lithium iodide (LiI) [No. 186]
functional: PBE+D3(BJ)
cell volume V: 124.4 Å³
number of atoms in the cell: 4

ordered Si0.5Ge2.5N4 [No. 6]
functional: PET-OMAD-S (machine-learned potential)
unit cell volume (14 atoms): 168.5 Å³